Task: estimate the r2SCAN+rVV10 result for Pb2AgCl6 in No. 136.
Answer: reflectivity for light of wavelength 450 nm 9 %, reflectivity for light of wavelength 550 nm 9 %, reflectivity for light of wavelength 633 nm 9 % and reflectivity for light of wavelength 650 nm 9 %

Task: estimate the r2SCAN result for ZnAg2La3 in No. 123.
Answer: reflectivity for light of wavelength 450 nm 52 %, reflectivity for light of wavelength 550 nm 56 %, reflectivity for light of wavelength 633 nm 55 % and reflectivity for light of wavelength 650 nm 57 %

Task: estimate the r2SCAN result for Ti6RuTe2 in P-62m.
Answer: reflectivity for light of wavelength 450 nm 53 %, reflectivity for light of wavelength 550 nm 52 %, reflectivity for light of wavelength 633 nm 57 % and reflectivity for light of wavelength 650 nm 58 %

Task: estimate the r2SCAN result for Sn2Ag3La2 in No. 12.
Answer: reflectivity for light of wavelength 450 nm 48 %, reflectivity for light of wavelength 550 nm 51 %, reflectivity for light of wavelength 633 nm 49 % and reflectivity for light of wavelength 650 nm 48 %

Q: What does r2SCAN give for InZn2Ag9 in No. 123?
A: The reflectivity for light of wavelength 450 nm is 78 %, the reflectivity for light of wavelength 550 nm is 84 %, the reflectivity for light of wavelength 633 nm is 84 % and the reflectivity for light of wavelength 650 nm is 83 %.

Q: What does r2SCAN give for Ag5Te4 in I4/m?
A: The reflectivity for light of wavelength 450 nm is 35 %, the reflectivity for light of wavelength 550 nm is 40 %, the reflectivity for light of wavelength 633 nm is 34 % and the reflectivity for light of wavelength 650 nm is 33 %.

Task: estimate the r2SCAN result for SnCu6Sc12 in No. 204.
Answer: reflectivity for light of wavelength 450 nm 47 %, reflectivity for light of wavelength 550 nm 58 %, reflectivity for light of wavelength 633 nm 59 % and reflectivity for light of wavelength 650 nm 59 %

Task: estimate the r2SCAN result for Au3Cd in Pm-3m.
Answer: reflectivity for light of wavelength 450 nm 54 %, reflectivity for light of wavelength 550 nm 62 %, reflectivity for light of wavelength 633 nm 79 % and reflectivity for light of wavelength 650 nm 84 %

Q: What does r2SCAN give for Pd2RhS4 in Imma?
A: The reflectivity for light of wavelength 450 nm is 45 %, the reflectivity for light of wavelength 550 nm is 46 %, the reflectivity for light of wavelength 633 nm is 46 % and the reflectivity for light of wavelength 650 nm is 47 %.

Q: What does r2SCAN give for La2ZnGa in P4/mmm?
A: The reflectivity for light of wavelength 450 nm is 62 %, the reflectivity for light of wavelength 550 nm is 60 %, the reflectivity for light of wavelength 633 nm is 58 % and the reflectivity for light of wavelength 650 nm is 58 %.

Q: What does r2SCAN give for YScMgGa in F-43m?
A: The reflectivity for light of wavelength 450 nm is 52 %, the reflectivity for light of wavelength 550 nm is 52 %, the reflectivity for light of wavelength 633 nm is 58 % and the reflectivity for light of wavelength 650 nm is 57 %.

Task: estimate the r2SCAN result for Ga2PtTi3 in No. 123.
Answer: reflectivity for light of wavelength 450 nm 48 %, reflectivity for light of wavelength 550 nm 52 %, reflectivity for light of wavelength 633 nm 54 % and reflectivity for light of wavelength 650 nm 54 %

Task: estimate the r2SCAN result for Ga2PtLa2 in No. 12.
Answer: reflectivity for light of wavelength 450 nm 43 %, reflectivity for light of wavelength 550 nm 49 %, reflectivity for light of wavelength 633 nm 53 % and reflectivity for light of wavelength 650 nm 55 %

Task: estimate the r2SCAN result for AuCuLa2 in No. 38.
Answer: reflectivity for light of wavelength 450 nm 41 %, reflectivity for light of wavelength 550 nm 59 %, reflectivity for light of wavelength 633 nm 64 % and reflectivity for light of wavelength 650 nm 64 %

Q: What does r2SCAN give for PtRh2Ru in No. 123?
A: The reflectivity for light of wavelength 450 nm is 76 %, the reflectivity for light of wavelength 550 nm is 79 %, the reflectivity for light of wavelength 633 nm is 80 % and the reflectivity for light of wavelength 650 nm is 81 %.

Q: What does r2SCAN give for Mg4NiAu3 in P4/mmm?
A: The reflectivity for light of wavelength 450 nm is 79 %, the reflectivity for light of wavelength 550 nm is 79 %, the reflectivity for light of wavelength 633 nm is 78 % and the reflectivity for light of wavelength 650 nm is 78 %.

Q: What does r2SCAN give for Ba3Au2In4 in C2/m?
A: The reflectivity for light of wavelength 450 nm is 47 %, the reflectivity for light of wavelength 550 nm is 58 %, the reflectivity for light of wavelength 633 nm is 58 % and the reflectivity for light of wavelength 650 nm is 57 %.

Task: estimate the r2SCAN result for MgCuSbSe3 in No. 11.
Answer: reflectivity for light of wavelength 450 nm 46 %, reflectivity for light of wavelength 550 nm 43 %, reflectivity for light of wavelength 633 nm 38 % and reflectivity for light of wavelength 650 nm 37 %

Q: What does r2SCAN give for ScPtGa in Pnma?
A: The reflectivity for light of wavelength 450 nm is 45 %, the reflectivity for light of wavelength 550 nm is 43 %, the reflectivity for light of wavelength 633 nm is 45 % and the reflectivity for light of wavelength 650 nm is 46 %.

Q: What does r2SCAN give for AgZn5Al4 in C2/m?
A: The reflectivity for light of wavelength 450 nm is 78 %, the reflectivity for light of wavelength 550 nm is 78 %, the reflectivity for light of wavelength 633 nm is 82 % and the reflectivity for light of wavelength 650 nm is 83 %.

Q: What does r2SCAN give for Pt2GeSi in Pmc21?
A: The reflectivity for light of wavelength 450 nm is 51 %, the reflectivity for light of wavelength 550 nm is 45 %, the reflectivity for light of wavelength 633 nm is 45 % and the reflectivity for light of wavelength 650 nm is 45 %.

Q: What does r2SCAN give for GaAgCa4 in No. 15?
A: The reflectivity for light of wavelength 450 nm is 64 %, the reflectivity for light of wavelength 550 nm is 67 %, the reflectivity for light of wavelength 633 nm is 68 % and the reflectivity for light of wavelength 650 nm is 68 %.

Task: estimate the r2SCAN+U result for RhFe2O6 in No. 136.
Answer: reflectivity for light of wavelength 450 nm 31 %, reflectivity for light of wavelength 550 nm 36 %, reflectivity for light of wavelength 633 nm 38 % and reflectivity for light of wavelength 650 nm 38 %

Task: estimate the r2SCAN result for BiPd9Mg2 in No. 123.
Answer: reflectivity for light of wavelength 450 nm 63 %, reflectivity for light of wavelength 550 nm 63 %, reflectivity for light of wavelength 633 nm 63 % and reflectivity for light of wavelength 650 nm 63 %

Task: estimate the r2SCAN result for Mo2NiRh6 in C2/m.
Answer: reflectivity for light of wavelength 450 nm 73 %, reflectivity for light of wavelength 550 nm 71 %, reflectivity for light of wavelength 633 nm 71 % and reflectivity for light of wavelength 650 nm 71 %

Q: What does r2SCAN give for Al8PdSc2 in No. 123?
A: The reflectivity for light of wavelength 450 nm is 61 %, the reflectivity for light of wavelength 550 nm is 58 %, the reflectivity for light of wavelength 633 nm is 55 % and the reflectivity for light of wavelength 650 nm is 54 %.

Q: What does r2SCAN give for AlAu2Ti3 in No. 123?
A: The reflectivity for light of wavelength 450 nm is 51 %, the reflectivity for light of wavelength 550 nm is 51 %, the reflectivity for light of wavelength 633 nm is 51 % and the reflectivity for light of wavelength 650 nm is 51 %.

Q: What does r2SCAN give for B19′ CuZr?
A: The reflectivity for light of wavelength 450 nm is 43 %, the reflectivity for light of wavelength 550 nm is 56 %, the reflectivity for light of wavelength 633 nm is 60 % and the reflectivity for light of wavelength 650 nm is 61 %.

Task: estimate the r2SCAN result for GaAuRhBa2 in No. 129.
Answer: reflectivity for light of wavelength 450 nm 37 %, reflectivity for light of wavelength 550 nm 48 %, reflectivity for light of wavelength 633 nm 57 % and reflectivity for light of wavelength 650 nm 57 %

Task: estimate the r2SCAN result for VCr in Imma.
Answer: reflectivity for light of wavelength 450 nm 58 %, reflectivity for light of wavelength 550 nm 55 %, reflectivity for light of wavelength 633 nm 52 % and reflectivity for light of wavelength 650 nm 51 %

Task: estimate the r2SCAN result for InRh5Ta4 in No. 123.
Answer: reflectivity for light of wavelength 450 nm 54 %, reflectivity for light of wavelength 550 nm 57 %, reflectivity for light of wavelength 633 nm 56 % and reflectivity for light of wavelength 650 nm 56 %

Q: What does r2SCAN give for Sc2N in No. 166?
A: The reflectivity for light of wavelength 450 nm is 29 %, the reflectivity for light of wavelength 550 nm is 30 %, the reflectivity for light of wavelength 633 nm is 39 % and the reflectivity for light of wavelength 650 nm is 42 %.